Computed values

With r2SCAN, we obtain for cubic Rb₂PdF₆ [No. 225] a highest polar longitudinal frequency of 628 cm-1.
With r²SCAN+rVV10, we obtain for monoclinic RbTlTeSe₄ [No. 8] an electron density of states mass of 0.72 m_e, an effective density of conduction states at 300 K of 1.5e+19 per cm³, a distance to the next conduction band of 0.62 eV, a hole mass of 0.79 m_e, a hole density of states mass of 2.0 m_e and an effective density of valence states at 300 K of 6.8e+19 per cm³.
Calculations on monoclinic ThVN₃ [No. 15] with r2SCAN yield a volume of 15 Å³/atom.
Calculations on the hexagonal ZnO(112̄0)/hexagonal GaN(112̄0) heterojunction, coincidence cell 2 with r²SCAN+rVV10 with HSE06 band edges yield a valence offset (film less substrate) of -0.722 eV and a conduction offset (film less substrate) of -1.40 eV. Experiment gives the interface of GaN with ZnO a valence band offset of 0.8 eV (GaN's edge is the higher, film, ZnO grown by plasma-enhanced MBE, XPS/UPS) and a conduction band offset of 0.7 eV (GaN's edge is the higher, film, sputtered ZnO, XPS).